Computed values

Hf0.88Ti0.12O2 glass / r2SCAN+rVV10 (remark: a learned potential made the glass) / k_min(300 K) in the Cahill-Pohl model 0.95 W/m·K / Cahill-Pohl minimum thermal conductivity at high temperature 1.1 W/m·K / longitudinal acoustic velocity 4.91 km/s / shear wave speed 2.55 km/s
AlB2-type YB2 (space group #191) / optB88-vdW / E_form -0.64 eV atom⁻¹
hexagonal PbMgSSe (space group #187) / GLLB-SC / me* 0.70 m0
LiAgPb2Br6 (space group R3) / r2SCAN+rVV10 / hull distance 35 meV/atom / atomisation energy per atom 3.02 eV atom⁻¹ / mass density 5.58 g/cm³ / E_form (SOC) -0.974 eV atom⁻¹
monoclinic C8H6O4 (space group #14) / r2SCAN + spin-orbit coupling / spin-orbit-induced spin splitting in the valence band 0.00 meV / valence-band spin-splitting coefficient α 0.00 eV Å / spin splitting of the conduction band 0.00 meV / spin-splitting coefficient αCB 0.00 eV Å
tetragonal Zn4Cu2Pt (space group #139) / r²SCAN / unscreened free-electron (Drude) plasma energy 5.27 eV / lowest principal unscreened plasma frequency 4.71 eV / lowest volume plasmon energy Ep 10.71 eV / plasmonic figure of merit −ε′/ε″ at 633 nm 0.69 / fraction of incident sunlight absorbed by an opaque specimen 34 % / daylight transmission at 10 nm thickness 28 %
tetragonal ordered PbSe0.5Te0.5(110) surface (space group #129), 9.4 Å film / DFT-LDA / CBM depth below vacuum 3.97 eV
monoclinic Fe2SrTlCl8 (space group #12) / r2SCAN+U+rVV10 / magnitude of ms(Fe) with SOC 3.71 μ_B / net spin moment μS from a spin-orbit calculation 9.00 μB per formula unit
monoclinic NiPtHf2Si4 (space group #6) / r²SCAN / E_form -0.59 eV atom⁻¹
Hg3SbAsS3 (space group P21/c) / r2SCAN+rVV10 / 5d orbital population per Hg atom (occupied states) 9.9 / occupied Hg 5d band center relative to the valence band maximum -6.61 eV / 5s orbital population per Sb atom (occupied states) 1.8 / occupied Sb 5s band center relative to the valence band maximum -8.44 eV / 5p orbital population per Sb atom (occupied states) 2.5 / 4s orbital population per As atom (occupied states) 1.9
monoclinic Zn3Pd2Ca4 (space group #12) / r²SCAN / ε2^inter(0.5 eV) 69 / ε2^inter(0.75 eV) 54 / ε2^inter(1 eV) 36 / ε2^inter(1.25 eV) 25 / ε2^inter(1.5 eV) 18 / ε2^inter(2 eV) 8.4
CuAu-ordered GaAs0.5P0.5 / r²SCAN / 11 component of the elastic stiffness tensor in Voigt notation 159 GPa / 12 component of the elastic stiffness tensor in Voigt notation 25.4 GPa / 13 component of the elastic stiffness tensor in Voigt notation 55.1 GPa / 33 component of the elastic stiffness tensor in Voigt notation 130 GPa / 44 component of the elastic stiffness tensor in Voigt notation 66.3 GPa / 66 component of the elastic stiffness tensor in Voigt notation 37.1 GPa
Mg5Si2O8F2 (space group P21/c), (100) surface, ending in Mg over F / r²SCAN / empty surface state depth below EC 0.74 eV / directionally averaged tensile surface stress 0.1 N/m
hexagonal YCu5(11-21) on top of rhombohedral RbTbSe2(10-14) / r2SCAN+rVV10 (remark: this method failed a lab check: work of separation) / W_sep 1.14 J m-2
TaPt2 on InAlP2(110) / r2SCAN with HSE06 band edges (remark: this method failed its lab check) / Schottky barrier to the conduction band 1.21 eV / Schottky barrier to the valence band 1.02 eV
Ti2MnPd3Cd2 (space group Fmmm) / GGA-PBEsol (remark: doubtful) / E_form -0.24 eV atom⁻¹
rhombohedral Nb7Sr6O21 (space group #148) / r²SCAN / average volume of strontium atoms by Bader partitioning 16.3 Å3 / average volume of niobium atoms by Bader partitioning 9.5 Å3 / average volume of oxygen atoms by Bader partitioning 13.6 Å3
WFePt2 (space group Pmmm) / r²SCAN / ρ × λ (worst axis) 27.1 ×10⁻¹⁶ Ω m²
monoclinic MnSbS2Br (space group #12), -2% biaxial strain in the (001) plane / r²SCAN / magnetic moment 1.00 μB per atom
orthorhombic HfSi2GeO8 (space group #35) / GGA-PBEsol / direction-averaged optical dielectric constant 4.178 / orientationally averaged refractive index in the long-wavelength limit 2.044
monoclinic C12H18N4O2 (space group #15) / r2SCAN+rVV10 / hull distance 173 meV/atom / atomisation energy per atom 4.62 eV atom⁻¹ / mass density 1.44 g/cm³
tetragonal AuRhSr2N (space group #123) / DFT-LDA / average DOS within approximately ±0.2 eV of the Fermi level 0.397 states/eV per atom
La3S5 (space group P63/mcm) / r²SCAN / daylight transmission at 10 nm thickness 84 % / spectral width of the hyperbolic regime 1.39 eV / mean interband ε″ (800–2500 nm) 0.05
tetragonal CrFr2Br4 (space group #139) / r2SCAN+U+rVV10 / net magnetization 0.18 T / spin polarization at EF 100 %